{"compound": "TiW2", "space_group": "Cmme", "method": "PET-OMat-S (machine-learned potential)", "unit cell volume (12 atoms) [Å³]": 196.8, "volume per atom [Å³]": 16.40}
{"compound": "In2GeTe", "space_group": "I-42d", "method": "r²SCAN+rVV10", "unit cell volume [Å³]": 515.4, "number of atoms in the cell": 16}
{"compound": "CsLi3Hg2S4", "space_group": "Cmme", "method": "r²SCAN+rVV10", "unit cell volume [Å³]": 973.6, "number of formula units Z": 4}
{"compound": "LiCr2P5O16", "space_group": "Pc", "method": "r²SCAN+U", "unit cell volume (Z = 2) [Å³]": 608.6}